potassium beryllium titanium telluride (KBeTiTe$_3$) [P2$_1$/m, monoclinic] by HSE -> calculated E$_{gap}$ 0.78 eV
MgGeAs2 [I-42d], Tl on Mg's site by the study of a defect (r2SCAN, against HSE06's band edges) -> energy of formation of the defect with the Fermi energy at the gap centre, in the growth limit that favours it 0.41 eV
amorphous Si$_{0.6}$Sr$_{0.23}$B$_{0.09}$Y$_{0.08}$O$_{0.932}$N$_{0.502}$ by r2SCAN+rVV10 (remark: a learned potential made the glass) -> average distance between bonded atoms 2.079 Å, formation energy per atom -2.422 eV atom⁻¹
CsSc3Zr4N8 [P2/m] by r2SCAN+rVV10 -> magnetic moment 0.00 μB per atom
rhombohedral LaCuO$_3$ by HSE -> calculated E$_{gap}$ 0.00 eV
indium tantalum nitride (InTaN$_2$) [I$\bar{4}$2d, tetragonal], (101)-oriented surface by r2SCAN+rVV10 -> specific surface energy 0.42 J/m^2
chromium rhenium oxide (CrReO$_6$) [Fm$\bar{3}$m, cubic] by r²SCAN -> maximum magnetic moment on an individual atom 0.52 Bohr magnetons, μ_0M_s 0.00 T, absolute spin polarisation at the Fermi level 0.00 %, magnetic energy difference ΔE = E$_{other}$ − E$_{FM}$ (lowest-energy other order) -10 meV per magnetic atom
A15 Nb3Ga [Pm-3n] by SCAN -> DOS within ~0.4 eV of E$_F$ 1.163 states/eV per atom
Tb3WO6(BO3) [P63] by r2SCAN shifted to the HSE06 gap -> index of refraction at 589 nm for light polarized perpendicular to the c-axis 2.04, c-axis refractive index at 589 nm 2.08
AlF$_3$(0001) (R$\bar{3}$c)/PtF$_4$(010) (Fdd2) stack, lattice match 2 by r2SCAN+rVV10 with HSE06 band edges -> barrier height for holes going from the film to the substrate -2.33 eV, barrier height for electrons going from the substrate to the film 5.12 eV
strontium neodymium tantalum oxide (Sr$_2$NdTaO$_6$) [P2$_1$/c, monoclinic], for T = 300 K by r²SCAN -> κ$_{lat}$ (a axis) 2.3 W/mK, lattice thermal conductivity κ$_l$ in the b direction 2.3 W/mK, lattice thermal conductivity along [001] 2.2 W/mK
Cu3Si [Pm-3n] by r²SCAN -> DOS at E$_F$ 0.35 per eV per atom